Computed values

Calculations on As1 B2 P1 (space group Cm, monoclinic) with r2SCAN meta-GGA yield a unit cell volume of 202.2 Å³ and a number of atoms in the cell of 16. Calculations on FeO (space group Fm-3m) with r2SCAN meta-GGA yield a conventional cell volume (Z = 4) of 77.52 Å³ and a volume per atom of 9.690 Å³. Calculations on Ca3 Cu4 Sr1 (space group P3m1, trigonal) with r2SCAN+rVV10 yield a volume of the conventional unit cell of 217.7 Å³, a number of formula units Z of 1 and a volume per atom of 27.21 Å³. With DFT-LDA, we obtain for Hg1 Pb1 S1 Te1 (space group R3m, rhombohedral) a cell volume (hexagonal axes, Z = 3) of 391.0 Å³. Calculations on CaAgSCl (space group R3m) with rVV10 yield a unit cell volume (hexagonal axes) of 292.4 Å³, a number of formula units Z of 3 and a volume per atom of 24.37 Å³. Calculations on Cu4 Ni1 Sr1 (space group P-6m2, hexagonal) with PET-OMat-S (machine-learned potential) yield a conventional cell volume of 93.68 Å³ and a number of atoms in the cell of 6. Calculations on AgInSnSe4 (space group I-4) with r2SCAN+rVV10 yield a volume of the conventional unit cell of 387.8 Å³ and a number of atoms in the cell of 14. With DFT (PBEsol), we obtain for Br2 Cu1 Li1 (space group Pmn21, orthorhombic) a conventional cell volume (Z = 2) of 184.2 Å³ and a volume per atom of 23.03 Å³. With DFT (PBEsol), we obtain for Ag1 Al2 Co1 (space group P4/mmm, tetragonal) a unit cell volume of 54.45 Å³, a number of atoms in the cell of 4 and a volume per atom of 13.61 Å³. Calculations on fcc tin with r2SCAN meta-GGA yield a unit cell volume (4 atoms) of 109.6 Å³. With DFT (PBE), we obtain for In3Ga3AsSb5 (space group Cm) a cell volume V of 768.1 Å³ and a number of formula units Z of 2. Calculations on F1 Ho1 Mo1 O4 (space group P21/c, monoclinic) with r2SCAN meta-GGA yield a cell volume of 384.7 Å³ and a number of atoms in the cell of 28. With DFT (PBEsol), we obtain for lutetium oxide (space group P-4m2, tetragonal) a volume of the conventional unit cell of 72.17 Å³ and a number of atoms in the cell of 5. With DFT (PBEsol), we obtain for β-cesium chloride a cell volume (Z = 4) of 328.6 Å³ and a volume per atom of 41.07 Å³. Calculations on bismuth dioxide (space group P42/mnm, tetragonal) with r2SCAN meta-GGA yield a volume of the unit cell (6 atoms) of 92.45 Å³. Calculations on C21H15N3O (space group P-1, triclinic) with r2SCAN+rVV10 yield a cell volume of 745.6 Å³ and a number of formula units Z of 2. With r2SCAN meta-GGA, we obtain for Cu1 Eu1 Sn2 (space group Cmcm, orthorhombic) a cell volume V of 390.7 Å³ and a number of formula units Z of 4. With r2SCAN meta-GGA, we obtain for Hg3 Th1 (space group Fm-3m, cubic) a conventional cell volume of 393.8 Å³ and a number of formula units Z of 4. With DFT (PBEsol), we obtain for chromium(II) selenide (space group I-4m2, tetragonal) a cell volume (4 atoms) of 79.80 Å³. Calculations on Al1 Fe1 Nb1 Ru1 (space group P4/nmm, tetragonal) with r2SCAN meta-GGA yield a unit cell volume of 109.3 Å³ and a number of formula units Z of 2. Calculations on TaNbW2S8 (space group P1) with r2SCAN+D3(BJ) yield a unit cell volume of 224.4 Å³, a number of atoms in the cell of 12 and a volume per atom of 18.70 Å³. Calculations on Au8 Ti1 Zr1 (space group P4/m, tetragonal) with HSE06 hybrid DFT yield a unit cell volume of 174.3 Å³ and a number of formula units Z of 1. Calculations on cubic SRO with TM yield a unit-cell volume (5 atoms) of 61.85 Å³ and a volume per atom of 12.37 Å³. Calculations on Mo3 Ta5 (space group Pmm2, orthorhombic) with r2SCAN meta-GGA yield a unit cell volume of 136.0 Å³ and a number of formula units Z of 1. Calculations on Cd3 Mg3 Se2 Te4 (space group P3m1, trigonal) with MACE-MPA-0 (machine-learned potential) yield a cell volume of 398.7 Å³, a number of atoms in the cell of 12 and a volume per atom of 33.23 Å³. Calculations on Ga7N2P4As (space group R3m) with r2SCAN+rVV10 yield a conventional cell volume (hexagonal axes, Z = 3) of 748.2 Å³. With r2SCAN+D3(BJ), we obtain for indium phosphide a unit cell volume of 202.9 Å³ and a number of formula units Z of 4. With MACE-MPA-0 (machine-learned potential), we obtain for Al2 As1 Ga2 Sb3 (space group R3m, rhombohedral) a unit cell volume (hexagonal axes) of 680.4 Å³, a number of formula units Z of 3 and a volume per atom of 28.35 Å³. With MACE-MPA-0 (machine-learned potential), we obtain for Bi3 Ge1 O7 (space group C2221, orthorhombic) a volume of the conventional unit cell (Z = 4) of 628.3 Å³. Calculations on Ga3SbPAs (space group P3m1) with DFT (PBE) yield a unit cell volume of 148.7 Å³, a number of atoms in the cell of 6 and a volume per atom of 24.78 Å³. Calculations on Ru4PdGa5 (space group P4/mmm) with HSE06 hybrid DFT yield a cell volume V (10 atoms) of 136.2 Å³. With r2SCAN+rVV10, we obtain for Mn3 Pb1 (space group P63/mmc, hexagonal) a conventional cell volume of 141.9 Å³, a number of formula units Z of 2 and a volume per atom of 17.74 Å³.